{"formula": "Ag2GeTe2S", "sg": "Cmc2_1", "case": "tellurium vacancy, growth conditions giving the lowest defect formation energy", "xc": "r2SCAN+rVV10 with HSE06 band edges", "remark": "further charges may be stable", "defect formation energy with EF halfway between the VBM and CBM [eV]": 1.02}
{"formula": "GaCsSe3", "sg": "P2_1/c", "case": "chlorine substituting for selenium, site 4e, (x, y, z) = (0.5, 0.67, 0.69), μ limit with the lowest defect E_form", "xc": "r2SCAN+rVV10 with HSE06 band edges", "remark": "further charges may be stable", "defect formation energy with EF halfway between the VBM and CBM [eV]": 1.06}
{"formula": "Zn7P10", "sg": "Fdd2", "case": "As on P's site, site 16b at 0.08 0.25 0.21, in the growth that favours it most", "xc": "r2SCAN with HSE06 band edges", "remark": "Its formation energy is below zero at every Fermi level, so either the crystal takes up this defect in bulk, or a competing phase that would limit it isn't listed", "defect formation energy with EF halfway between the VBM and CBM [eV]": -0.11}
{"formula": "CuAu-I ordered GaInAs2", "sg": "P-4m2", "case": "arsenic on the gallium site, growth conditions giving the lowest defect formation energy", "xc": "r2SCAN+rVV10 with HSE06 band edges", "defect formation energy with EF halfway between the VBM and CBM [eV]": 1.16}
{"formula": "Sb4Se3S3", "sg": "Pmc2_1", "case": "selenium on the antimony site, 2b lattice site, (x, y, z) = (0.5, 0.21, 0.62), growth limit where this defect forms most easily", "xc": "r2SCAN+rVV10 with HSE06 band edges", "defect formation energy with EF halfway between the VBM and CBM [eV]": 0.87}
{"formula": "barite-type SrSO4", "case": "oxygen vacancy, 8d site (0.08, 0.02, 0.81), growth conditions most favorable to the defect", "xc": "r2SCAN with HSE06 band edges", "defect formation energy with EF halfway between the VBM and CBM [eV]": 0.86}
{"formula": "Be2GeSiAs4", "sg": "I-4", "case": "arsenic vacancy, growth conditions giving the lowest defect formation energy", "xc": "r2SCAN with HSE06 band edges", "defect formation energy with EF halfway between the VBM and CBM [eV]": 2.58}
{"formula": "TiK2O3", "sg": "Cmcm", "case": "barium substituting for potassium, growth conditions giving the lowest defect formation energy", "xc": "r2SCAN with HSE06 band edges", "remark": "further charges may be stable", "defect formation energy with EF halfway between the VBM and CBM [eV]": -0.90}
{"formula": "LiAlTe2", "sg": "I-42d", "case": "Al on Li's site, in the growth that favours it most", "xc": "r2SCAN+rVV10 with HSE06 band edges", "defect formation energy with EF halfway between the VBM and CBM [eV]": 1.27}
{"formula": "Cu2CdSnSe2S2", "sg": "Fmm2", "case": "Mg on Cu's site, in the growth that favours it most", "xc": "r2SCAN with HSE06 band edges", "defect formation energy with EF halfway between the VBM and CBM [eV]": 0.40}
{"formula": "zircon-type HfSiO4", "case": "neodymium substituting for hafnium, growth conditions giving the lowest defect formation energy", "xc": "r2SCAN with HSE06 band edges", "remark": "further charges may be stable", "defect formation energy with EF halfway between the VBM and CBM [eV]": 0.22}
{"formula": "ZnTmCsSe3", "sg": "Cmcm", "case": "nitrogen substituting for selenium, 4c site at fractional coordinates (0, 0.95, 0.25), growth optimized for forming this defect", "xc": "r2SCAN+rVV10 with HSE06 band edges", "remark": "further charges may be stable", "defect formation energy with EF halfway between the VBM and CBM [eV]": 1.20}
{"formula": "MgAg2SiS4", "sg": "I-4", "case": "magnesium vacancy, growth conditions giving the lowest defect formation energy", "xc": "r2SCAN with HSE06 band edges", "remark": "further charges may be stable", "defect formation energy with EF halfway between the VBM and CBM [eV]": 0.54}
{"formula": "BaCaTe4", "sg": "P4/nbm", "case": "I on Te's site, in the growth that favours it most", "xc": "r2SCAN+rVV10 with HSE06 band edges", "defect formation energy with EF halfway between the VBM and CBM [eV]": 1.22}
{"formula": "Rb2(OH)Br", "sg": "P21/m", "case": "Rb vacancy, site 2e at 0.21 0.25 0.38, in the growth that favours it most", "xc": "r2SCAN+rVV10 with HSE06 band edges", "remark": "further charges may be stable", "defect formation energy with EF halfway between the VBM and CBM [eV]": 1.10}
{"formula": "Sn2MgO3", "sg": "Pnma", "case": "magnesium vacancy, growth conditions giving the lowest defect formation energy", "xc": "r2SCAN with HSE06 band edges", "defect formation energy with EF halfway between the VBM and CBM [eV]": 1.29}